| compound | space group | case | functional | remark | result |
|---|---|---|---|---|---|
| YWN3 | No. 63 | T/K = 600 | DFT (r2SCAN) | - | lattice thermal conductivity along the a axis within a single 100 nm grain 8.5 W/mK; b-axis κph within one 100 nm crystallite 2.4 W/mK; intragranular κ_lat along the c axis (grain size 100 nm) 5.0 W/mK |
| Si0.61B0.39O1.805 glass | - | - | r2SCAN+rVV10 | a learned potential made the glass | mass density (ρ) 2.114 g/cc; Young's modulus E 46.713 GPa; ⟨CN_cation⟩ 3.602; bond length averaged over all bonds 1.537 angstrom; E_form -2.816 eV atom⁻¹ |
| SeS | P3221 | - | vdW-DF-cx | - | net magnetization 0.00 μ_B/atom |
| AgGaTe2 | P-4m2 | - | HSE06+SOC | - | undoped electrical conductivity over relaxation time at room temperature 0.0012 ×10¹⁸ per Ω m s; undoped electrical conductivity over relaxation time at 600 K 0.081 ×10¹⁸ per Ω m s; undoped electrical conductivity over relaxation time at 900 K 0.48 ×10¹⁸ per Ω m s |
| (10-10) ScNi2Sb surface | No. 194 | 3.6 Å thick layer | r2SCAN+rVV10 | - | density of states within about 0.2 eV of the Fermi energy 0.562 states/eV per atom |
| Sr3Mn2RhO9 | P-3m1 | - | r2SCAN+U | - | nearest-neighbour bond length d(Mn–O) 1.91 angstrom; nearest-neighbour bond length d(Rh–O) 1.97 angstrom; nearest-neighbour bond length d(Sr–O) 2.72 angstrom |
| face-centered cubic Ac (110)/tetragonal ZnSiAs2 (110) interface | - | - | r2SCAN+rVV10 | this method failed a lab check: work of separation | separation work 1.90 J m⁻² |
| ordered Mg0.2Hg0.4Cd0.4Se | No. 119 | Va_Se, Wyckoff site 2c, atomic coordinates 0, 0.5, 0.25 | DD-RSH-CAM | - | transition level ε(0/2+) measured from the VBM 1.14 eV; transition level ε(0/2+) measured down from the CBM 0.22 eV |
| gadolinium vanadate | No. 141 | Va_Gd (q = 0), under gadolinium-rich conditions | DFT (r2SCAN) | - | defect formation enthalpy ΔHf 15.84 eV |
| NaCdCrCl6 | No. 163 | - | r2SCAN+U+rVV10 | - | in-plane (ab) hole effective mass 5.7 mₑ; mh* along c 4.1 mₑ |
| niobium nitride | No. 189 | Va_Nb (q = 0) (3-fold site), 36-site supercell | r2SCAN+SOC | - | density of states within about 0.4 eV of the Fermi energy 0.220 states/eV per atom |
| Nb5Ag2 | No. 139 | - | PET-OMat-S (machine-learned potential) | - | formation energy per atom 0.10 eV atom⁻¹ |
| Th2B2C3 | No. 58 | - | DFT (r2SCAN) | - | CIELAB lightness 70; colour parameter a* -5; color parameter b* 7; CIELAB chroma C* 9 |
| NaPb2SbBr8 | No. 10 | - | r2SCAN+rVV10 | - | electron effective mass m* 1.10 mₑ |
| La2Mn3Cu9P7 | No. 174 | - | DFT (r2SCAN) | - | bulk modulus 113 GPa |
| Ag3Zn2Al | P4/mmm | - | DFT (r2SCAN) | - | λ at the reflectance dip 710 nm; dip reflectance 60 % |
| Y3FeGa5 | No. 189 | - | DFT-PBEsol | without LO-TO splitting | highest Γ-point phonon frequency 206 cm⁻¹ |
| ScFe2BC | No. 63 | - | DFT (r2SCAN) | - | second-order elastic constant C44 82.5 GPa; second-order elastic constant C55 153 GPa; second-order elastic constant C66 102 GPa |
| Ba2Lu2O5 | No. 46 | T/K = 300 | DFT (r2SCAN) | - | phonon frequency at 50% of cumulative κ_lat (grain size 100 nm) 46 cm⁻¹; phonon frequency at 90% of cumulative κ_lat (grain size 100 nm) 237 cm⁻¹ |
| Y2AuAl6Ge4 | No. 166 | - | DFT (r2SCAN) | - | optical dielectric constant (real part, 633 nm) 13; imaginary part of the dielectric function at 633 nm 20 |
| Fm-3m Ag(111) on P2/c LuTaO4(010) | - | - | r2SCAN+rVV10 | this method failed a lab check: work of separation | separation work 0.498 J m⁻² |
| YBiOSe2 | No. 129 | - | r2SCAN+rVV10 | - | bulk modulus 66 GPa |
| (11-20) Ta4AuSiC2 surface | No. 187 | 7.9 Å thick layer | r2SCAN+D3(BJ) | - | surface energy γ 3.00 J m⁻² |
| Pb2CdNpO6 | P21/c | - | r2SCAN shifted to the HSE06 gap | - | optical absorption edge at 1 μm⁻¹ (direct transitions only) 3.76 eV; calculated absorption onset relative to the band gap 0.45 eV; optical absorption edge at 10 μm⁻¹ (direct transitions only) 4.10 eV; absorption coefficient at 589 nm from direct transitions 0.00 per μm; ideal solar cell efficiency η (thickness L = 0.5 μm, direct absorption) 0.8 % |